Simulation summary

Calculations on Zn₂HgSe₃ (Imm2) with HSE yield a calculated smallest direct gap of 1.36 eV. With r2SCAN+rVV10, we obtain for MnAgRb₂S₄ (Fddd) a calculated smallest direct gap of 0.54 eV. With HSE, we obtain for yttrium digermanate (Y₂Ge₂O₇) (C2/m) a calculated smallest direct gap of 5.94 eV, a D_calc of 4.66 g cm⁻³ and an E_hull (compound itself excluded from the hull) of -41 meV atom⁻¹. Calculations on MgAs₄ (P4₁2₁2) with HSE yield a calculated smallest direct gap of 1.48 eV. With HSE, we obtain for AlLaBa₃GeO₈ (Pc) a calculated smallest direct gap of 5.66 eV and a calculated E_gap with SO coupling of 5.56 eV. Calculations on ordered Ta₀.₅Nb₁.₅O₃ (R3̄) with HSE yield a calculated smallest direct gap of 1.02 eV. With r2SCAN+rVV10, we obtain for SmBe2ScS5 (Cm) (remark: 4f levels left out) a calculated smallest direct gap of 0.38 eV. Calculations on spinel magnesium manganese(III) oxide (I4₁/amd) with r2SCAN+U yield a calculated smallest direct gap of 1.75 eV. Calculations on Eu₂B₅O₉(OH)·H₂O (P1) with HSE yield a calculated smallest direct gap of 3.09 eV. Calculations on langasite-type Ba₃Zn₃TeO₁₄P₂ with GW (G₀W₀@r2SCAN) yield a calculated smallest direct gap of 5.98 eV, a Z_VBM of 0.78, a CBM quasiparticle weight Z of 0.84, a calculated E_gap with SO coupling of 5.90 eV and a calculated SOC-corrected minimum direct gap of 5.98 eV. Calculations on RbK2GdV2O8 (P-3m1) with HSE yield a calculated smallest direct gap of 5.05 eV. Calculations on PbSr₄Cl₁₀ (I4/m) with HSE yield a calculated smallest direct gap of 5.86 eV, a calculated E_gap with SO coupling of 4.73 eV and a calculated SOC-corrected minimum direct gap of 4.91 eV.